[r²SCAN+rVV10] cubic molybdenum (110) deposited on trigonal strontium metaantimonate (10-11): closest atomic contact across the interface = 2.04 Å, interface dipole barrier = 0.34 eV
[r²SCAN+rVV10] cubic Co2MnSi (111) deposited on rhombohedral bismuth telluride (0001): closest atomic contact across the interface = 2.60 Å
[r²SCAN+rVV10] tetragonal pentamolybdenum trisilicide (110) deposited on cubic carbon (110): closest atomic contact across the interface = 1.84 Å
[r²SCAN+rVV10] P4/nmm PaAs2(001) on P4/nmm LaOCl(001): closest atomic contact across the interface = 2.87 Å, interface dipole barrier = 0.17 eV
[r²SCAN+rVV10] rhombohedral nickel carbide (01-12) deposited on cubic boron arsenide (110): closest atomic contact across the interface = 1.94 Å, interface dipole barrier = -0.404 eV
[r²SCAN+rVV10] silica (001) (I-42d) deposited on cubic barium zirconate (100): closest atomic contact across the interface = 1.60 Å
[r²SCAN+rVV10] hexagonal dysprosium (10-10) deposited on cubic thallium chloride (100): closest atomic contact across the interface = 2.64 Å
[r²SCAN+rVV10] orthorhombic zirconium monogermanide (010) deposited on orthorhombic yttrium orthoaluminate (001): closest atomic contact across the interface = 2.08 Å, interface dipole barrier = 0.36 eV